PbZr2La (space group Cmcm) | r2SCAN meta-GGA | formation energy -0.44 eV/atom
zinc blende InAs, Cl on the As site (Cl_As) | HSE06 hybrid DFT | transition level above valence band (+2/+1) 0.41 eV | transition level below conduction band (+2/+1) 0.01 eV | transition level above valence band (+1/0) 0.43 eV | transition level below conduction band (+1/0) 0.00 eV
Sn3PbCl8 (space group Pm-3m) | r2SCAN+rVV10 shifted to the HSE06 gap | refractive index at long wavelengths 2.18 | electronic permittivity 4.73 | refractive index at 589 nm 2.26 | Abbe number 18 | onset of direct absorption at 1 per μm 4.33 eV | calculated onset above band gap 0.81 eV
Be2PbZnTe4 (space group P3m1) | SevenNet-0 (machine-learned potential) | formation energy -0.34 eV/atom